## Cu2MgO4 in No. 88, p-type transport
r2SCAN with spin–orbit coupling results
remark: The undoped crystal's own electrons and holes change the coefficient by 10 μV/K or more up to 10¹⁸ per cm³ at 600 K and up to 10¹⁹ at 900 K, and the second set's often at heavier doping and lower temperature too. Those values, of which some even have their sign reversed, hang on the gap, and on giving electrons and holes the same relaxation time. r2SCAN usually makes a gap too narrow; The holes are so heavy that they may hop rather than move in bands, which the calculation assumes
Seebeck coefficient α for a doping density of 1e+18/cm³ at 300 K: 784 uV/K
Seebeck coefficient α for a doping density of 1e+19/cm³ at 300 K: 586 uV/K
Seebeck coefficient α for a doping density of 1e+20/cm³ at 300 K: 388 uV/K
Seebeck coefficient α for a doping density of 1e+21/cm³ at 300 K: 196 uV/K

## RbLuSe2 in R-3m, electrons
r2SCAN with spin–orbit coupling results
Seebeck coefficient α for a doping density of 1e+18/cm³ at 300 K: -526 uV/K
Seebeck coefficient α for a doping density of 1e+19/cm³ at 300 K: -329 uV/K
Seebeck coefficient α for a doping density of 1e+20/cm³ at 300 K: -148 uV/K
Seebeck coefficient α for a doping density of 1e+21/cm³ at 300 K: -40 uV/K

## Ca6S8Zr in No. 225, p-type transport
r2SCAN with spin–orbit coupling results
Seebeck coefficient α for a doping density of 1e+18/cm³ at 300 K: 574 uV/K
Seebeck coefficient α for a doping density of 1e+19/cm³ at 300 K: 378 uV/K
Seebeck coefficient α for a doping density of 1e+20/cm³ at 300 K: 195 uV/K
Seebeck coefficient α for a doping density of 1e+21/cm³ at 300 K: 79 uV/K

## KO8P2Sb in No. 148, CB electrons
r2SCAN with spin–orbit coupling results
Seebeck coefficient α for a doping density of 1e+18/cm³ at 300 K: -490 uV/K
Seebeck coefficient α for a doping density of 1e+19/cm³ at 300 K: -295 uV/K
Seebeck coefficient α for a doping density of 1e+20/cm³ at 300 K: -124 uV/K
Seebeck coefficient α for a doping density of 1e+21/cm³ at 300 K: -26 uV/K

## Cu3NbS3Se in No. 160, CB electrons
HSE06 with spin–orbit coupling results
Seebeck coefficient α for a doping density of 1e+18/cm³ at 300 K: -612 uV/K
Seebeck coefficient α for a doping density of 1e+19/cm³ at 300 K: -414 uV/K
Seebeck coefficient α for a doping density of 1e+20/cm³ at 300 K: -222 uV/K
Seebeck coefficient α for a doping density of 1e+21/cm³ at 300 K: -76 uV/K

## Ag2GeHgS3Se in No. 8, CB electrons
r2SCAN with spin–orbit coupling results
remark: The undoped crystal's own electrons and holes change the coefficient by 10 μV/K or more up to 10¹⁸ per cm³ at 600 K and up to 10¹⁹ at 900 K, and the second set's often at heavier doping and lower temperature too. Those values hang on the gap, and on giving electrons and holes the same relaxation time. r2SCAN usually makes a gap too narrow. HSE06 gives these bands a gap of 1.04 eV
Seebeck coefficient α for a doping density of 1e+18/cm³ at 300 K: -213 uV/K
Seebeck coefficient α for a doping density of 1e+19/cm³ at 300 K: -75 uV/K
Seebeck coefficient α for a doping density of 1e+20/cm³ at 300 K: -25 uV/K

## half-Heusler BiLaPd, CB electrons
HSE06 with spin–orbit coupling results
Seebeck coefficient α for a doping density of 1e+18/cm³ at 300 K: -461 uV/K
Seebeck coefficient α for a doping density of 1e+19/cm³ at 300 K: -394 uV/K
Seebeck coefficient α for a doping density of 1e+20/cm³ at 300 K: -198 uV/K
Seebeck coefficient α for a doping density of 1e+21/cm³ at 300 K: -46 uV/K

## C3Lu2N6 in No. 167, CB electrons
r2SCAN with spin–orbit coupling results
Seebeck coefficient α for a doping density of 1e+18/cm³ at 300 K: -709 uV/K
Seebeck coefficient α for a doping density of 1e+19/cm³ at 300 K: -511 uV/K
Seebeck coefficient α for a doping density of 1e+20/cm³ at 300 K: -314 uV/K
Seebeck coefficient α for a doping density of 1e+21/cm³ at 300 K: -129 uV/K

## Cu2CdSnTe3S in Cm, holes
r2SCAN with spin–orbit coupling results
remark: The undoped crystal's own electrons and holes change the coefficient by 10 μV/K or more up to 10¹⁸ per cm³ at 300 K, up to 10¹⁹ at 600 K and up to 10²⁰ at 900 K, and the second set's often at heavier doping and lower temperature too. Those values, of which some even have their sign reversed, hang on the gap, and on giving electrons and holes the same relaxation time. r2SCAN usually makes a gap too narrow. HSE06 gives these bands a gap of 0.62 eV
Seebeck coefficient α for a doping density of 1e+18/cm³ at 300 K: 134 uV/K
Seebeck coefficient α for a doping density of 1e+19/cm³ at 300 K: 236 uV/K
Seebeck coefficient α for a doping density of 1e+20/cm³ at 300 K: 109 uV/K
Seebeck coefficient α for a doping density of 1e+21/cm³ at 300 K: 46 uV/K

## O10Si3SrY2 in No. 2, CB electrons
HSE06 with spin–orbit coupling results
Seebeck coefficient α for a doping density of 1e+18/cm³ at 300 K: -398 uV/K
Seebeck coefficient α for a doping density of 1e+19/cm³ at 300 K: -208 uV/K
Seebeck coefficient α for a doping density of 1e+20/cm³ at 300 K: -66 uV/K

## Al7S10 in R32, holes
r2SCAN with spin–orbit coupling results
Seebeck coefficient α for a doping density of 1e+18/cm³ at 300 K: 698 uV/K
Seebeck coefficient α for a doping density of 1e+19/cm³ at 300 K: 500 uV/K
Seebeck coefficient α for a doping density of 1e+20/cm³ at 300 K: 300 uV/K
Seebeck coefficient α for a doping density of 1e+21/cm³ at 300 K: 87 uV/K

## BeS4Zn3 in No. 160, p-type transport
r2SCAN with spin–orbit coupling results
Seebeck coefficient α for a doping density of 1e+18/cm³ at 300 K: 544 uV/K
Seebeck coefficient α for a doping density of 1e+19/cm³ at 300 K: 349 uV/K
Seebeck coefficient α for a doping density of 1e+20/cm³ at 300 K: 168 uV/K
Seebeck coefficient α for a doping density of 1e+21/cm³ at 300 K: 48 uV/K

## As4Ca3Ge2 in No. 14, p-type transport
hybrid DFT (HSE06) results
Seebeck coefficient α for a doping density of 1e+18/cm³ at 300 K: 417 uV/K
Seebeck coefficient α for a doping density of 1e+19/cm³ at 300 K: 225 uV/K
Seebeck coefficient α for a doping density of 1e+20/cm³ at 300 K: 74 uV/K
Seebeck coefficient α for a doping density of 1e+21/cm³ at 300 K: 43 uV/K

## InPS3Se in No. 1, p-type transport
HSE06 with spin–orbit coupling results
Seebeck coefficient α for a doping density of 1e+18/cm³ at 300 K: 470 uV/K
Seebeck coefficient α for a doping density of 1e+19/cm³ at 300 K: 277 uV/K
Seebeck coefficient α for a doping density of 1e+20/cm³ at 300 K: 117 uV/K
Seebeck coefficient α for a doping density of 1e+21/cm³ at 300 K: 69 uV/K

## ZnCrO4 in Cmcm, holes
r2SCAN with spin–orbit coupling results
Seebeck coefficient α for a doping density of 1e+18/cm³ at 300 K: 546 uV/K
Seebeck coefficient α for a doping density of 1e+19/cm³ at 300 K: 350 uV/K
Seebeck coefficient α for a doping density of 1e+20/cm³ at 300 K: 170 uV/K
Seebeck coefficient α for a doping density of 1e+21/cm³ at 300 K: 83 uV/K

## HfO6Si2 in No. 15, p-type transport
HSE06 with spin–orbit coupling results
Seebeck coefficient α for a doping density of 1e+18/cm³ at 300 K: 705 uV/K
Seebeck coefficient α for a doping density of 1e+19/cm³ at 300 K: 507 uV/K
Seebeck coefficient α for a doping density of 1e+20/cm³ at 300 K: 310 uV/K
Seebeck coefficient α for a doping density of 1e+21/cm³ at 300 K: 130 uV/K

## FeNbP in No. 62, p-type transport
r2SCAN with spin–orbit coupling results
remark: The undoped crystal's own electrons and holes change the coefficient by 10 μV/K or more up to 10²¹ per cm³ at 300 K, up to 10²¹ at 600 K and up to 10²¹ at 900 K, and the second set's often at heavier doping and lower temperature too. Those values, of which some even have their sign reversed, hang on the overlap, and on giving electrons and holes the same relaxation time. r2SCAN can close a real gap
Seebeck coefficient α for a doping density of 1e+18/cm³ at 300 K: -4 uV/K
Seebeck coefficient α for a doping density of 1e+19/cm³ at 300 K: -4 uV/K
Seebeck coefficient α for a doping density of 1e+20/cm³ at 300 K: -4 uV/K
Seebeck coefficient α for a doping density of 1e+21/cm³ at 300 K: -4 uV/K

## NdSe2Tl in No. 166, p-type transport
r2SCAN with spin–orbit coupling results
Seebeck coefficient α for a doping density of 1e+18/cm³ at 300 K: 332 uV/K
Seebeck coefficient α for a doping density of 1e+19/cm³ at 300 K: 151 uV/K
Seebeck coefficient α for a doping density of 1e+20/cm³ at 300 K: 45 uV/K

## NaNbN2 in R-3m, electrons
r2SCAN with spin–orbit coupling results
remark: The undoped crystal's own electrons and holes change the coefficient by 10 μV/K or more up to 10¹⁸ per cm³ at 900 K, and the second set's often at heavier doping and lower temperature too. Those values hang on the gap, and on giving electrons and holes the same relaxation time. r2SCAN usually makes a gap too narrow. HSE06 gives these bands a gap of 1.88 eV
Seebeck coefficient α for a doping density of 1e+18/cm³ at 300 K: -554 uV/K
Seebeck coefficient α for a doping density of 1e+19/cm³ at 300 K: -357 uV/K
Seebeck coefficient α for a doping density of 1e+20/cm³ at 300 K: -172 uV/K
Seebeck coefficient α for a doping density of 1e+21/cm³ at 300 K: -57 uV/K

## HgC4N3H5Cl2 in No. 11, CB electrons
HSE06 with spin–orbit coupling results
Seebeck coefficient α for a doping density of 1e+18/cm³ at 300 K: -496 uV/K
Seebeck coefficient α for a doping density of 1e+19/cm³ at 300 K: -301 uV/K
Seebeck coefficient α for a doping density of 1e+20/cm³ at 300 K: -128 uV/K
Seebeck coefficient α for a doping density of 1e+21/cm³ at 300 K: -35 uV/K

## AuCdSb in No. 216, CB electrons
r2SCAN with spin–orbit coupling results
remark: The undoped crystal's own electrons and holes change the coefficient by 10 μV/K or more up to 10²¹ per cm³ at 300 K, up to 10²¹ at 600 K and up to 10²¹ at 900 K, and the second set's often at heavier doping and lower temperature too. Those values, of which some even have their sign reversed, hang on the overlap, and on giving electrons and holes the same relaxation time. r2SCAN can close a real gap. HSE06 gives these bands no gap
Seebeck coefficient α for a doping density of 1e+18/cm³ at 300 K: 2 uV/K
Seebeck coefficient α for a doping density of 1e+19/cm³ at 300 K: 2 uV/K
Seebeck coefficient α for a doping density of 1e+20/cm³ at 300 K: 1 uV/K
Seebeck coefficient α for a doping density of 1e+21/cm³ at 300 K: -2 uV/K

## MgAgAs-type AuHoSn, p-type transport
hybrid DFT (HSE06) results
Seebeck coefficient α for a doping density of 1e+18/cm³ at 300 K: 300 uV/K
Seebeck coefficient α for a doping density of 1e+19/cm³ at 300 K: 294 uV/K
Seebeck coefficient α for a doping density of 1e+20/cm³ at 300 K: 119 uV/K
Seebeck coefficient α for a doping density of 1e+21/cm³ at 300 K: 28 uV/K

## Ca2O7S2 in No. 2, p-type transport
HSE06 with spin–orbit coupling results
remark: The holes are so heavy that they may hop rather than move in bands, which the calculation assumes
Seebeck coefficient α for a doping density of 1e+18/cm³ at 300 K: 690 uV/K
Seebeck coefficient α for a doping density of 1e+19/cm³ at 300 K: 492 uV/K
Seebeck coefficient α for a doping density of 1e+20/cm³ at 300 K: 295 uV/K
Seebeck coefficient α for a doping density of 1e+21/cm³ at 300 K: 105 uV/K

## YInS3 in P21/m, electrons
HSE06 with spin–orbit coupling results
Seebeck coefficient α for a doping density of 1e+18/cm³ at 300 K: -476 uV/K
Seebeck coefficient α for a doping density of 1e+19/cm³ at 300 K: -280 uV/K
Seebeck coefficient α for a doping density of 1e+20/cm³ at 300 K: -111 uV/K
Seebeck coefficient α for a doping density of 1e+21/cm³ at 300 K: -28 uV/K

## GeS in No. 11, p-type transport
HSE06 with spin–orbit coupling results
Seebeck coefficient α for a doping density of 1e+18/cm³ at 300 K: 374 uV/K
Seebeck coefficient α for a doping density of 1e+19/cm³ at 300 K: 188 uV/K
Seebeck coefficient α for a doping density of 1e+20/cm³ at 300 K: 63 uV/K
Seebeck coefficient α for a doping density of 1e+21/cm³ at 300 K: 52 uV/K

## CdS4Zn3 in No. 215, CB electrons
HSE06 with spin–orbit coupling results
Seebeck coefficient α for a doping density of 1e+18/cm³ at 300 K: -286 uV/K
Seebeck coefficient α for a doping density of 1e+19/cm³ at 300 K: -115 uV/K
Seebeck coefficient α for a doping density of 1e+20/cm³ at 300 K: -30 uV/K

## GeO8P2Pb in No. 15, CB electrons
HSE06 with spin–orbit coupling results
Seebeck coefficient α for a doping density of 1e+18/cm³ at 300 K: -478 uV/K
Seebeck coefficient α for a doping density of 1e+19/cm³ at 300 K: -283 uV/K
Seebeck coefficient α for a doping density of 1e+20/cm³ at 300 K: -113 uV/K
Seebeck coefficient α for a doping density of 1e+21/cm³ at 300 K: -20 uV/K

## S4Tl3V in No. 217, p-type transport
HSE06 with spin–orbit coupling results
Seebeck coefficient α for a doping density of 1e+18/cm³ at 300 K: 740 uV/K
Seebeck coefficient α for a doping density of 1e+19/cm³ at 300 K: 542 uV/K
Seebeck coefficient α for a doping density of 1e+20/cm³ at 300 K: 345 uV/K
Seebeck coefficient α for a doping density of 1e+21/cm³ at 300 K: 160 uV/K

## LaYO3 in P21/m, electrons
HSE06 with spin–orbit coupling results
Seebeck coefficient α for a doping density of 1e+18/cm³ at 300 K: -435 uV/K
Seebeck coefficient α for a doping density of 1e+19/cm³ at 300 K: -242 uV/K
Seebeck coefficient α for a doping density of 1e+20/cm³ at 300 K: -85 uV/K
Seebeck coefficient α for a doping density of 1e+21/cm³ at 300 K: -19 uV/K

## Ga4O7Sr in No. 31, p-type transport
HSE06 with spin–orbit coupling results
Seebeck coefficient α for a doping density of 1e+18/cm³ at 300 K: 743 uV/K
Seebeck coefficient α for a doping density of 1e+19/cm³ at 300 K: 544 uV/K
Seebeck coefficient α for a doping density of 1e+20/cm³ at 300 K: 346 uV/K
Seebeck coefficient α for a doping density of 1e+21/cm³ at 300 K: 149 uV/K

## CrB-type BTa, p-type transport
HSE06 with spin–orbit coupling results
Seebeck coefficient α for a doping density of 1e+18/cm³ at 300 K: -13 uV/K
Seebeck coefficient α for a doping density of 1e+19/cm³ at 300 K: -13 uV/K
Seebeck coefficient α for a doping density of 1e+20/cm³ at 300 K: -13 uV/K
Seebeck coefficient α for a doping density of 1e+21/cm³ at 300 K: -13 uV/K

## PbS in Pnma, electrons
HSE06 with spin–orbit coupling results
Seebeck coefficient α for a doping density of 1e+18/cm³ at 300 K: -436 uV/K
Seebeck coefficient α for a doping density of 1e+19/cm³ at 300 K: -250 uV/K
Seebeck coefficient α for a doping density of 1e+20/cm³ at 300 K: -105 uV/K
Seebeck coefficient α for a doping density of 1e+21/cm³ at 300 K: -56 uV/K